DFT results

- NaCmTiO4 in P4/nmm, No. 129: r²SCAN shifted to the HSE06 gap n⊥c (λ = 589 nm) 2.07, refractive index n in the crystallographic c direction at λ = 589 nm 2.12
- MgZnCuInS4 in I-4, +2.25% shear strain between [001] and [110]: HSE06 computed smallest direct gap 2.224 eV
- SrBiS2F in P4/nmm: r²SCAN+rVV10 crystal density 5.58 g/cm³
- BaRh3Ge2 in Imma: r2SCAN electron occupation of the 5p subshell per barium atom 5.9, barycentre of the filled part of the Ba 5p band referenced to the Fermi energy -13.13 eV, electron occupation of the 4d subshell per rhodium atom 8.5, barycentre of the filled part of the Rh 4d band referenced to the Fermi energy -2.34 eV, electron occupation of the 4s subshell per germanium atom 1.4, barycentre of the filled part of the Ge 4s band referenced to the Fermi energy -9.29 eV